Simulation summary

crystal, symmetry, theory, result
tetragonal NaInTe2, No. 140, r2SCAN, cell volume V 509.3 Å³; number of atoms in the cell 16
rhombohedral TaMo6, No. 166, PET-MAD-S 1.6 (machine-learned potential), cell volume (hexagonal axes) 336.6 Å³; number of atoms in the cell 21; volume per atom 16.03 Å³
orthorhombic MoAl, No. 63, AM05, unit cell volume 119.2 Å³; number of atoms in the cell 8
InGaSb2, P3m1, PET-OMAD-S (machine-learned potential), unit cell volume 126.2 Å³; number of formula units Z 1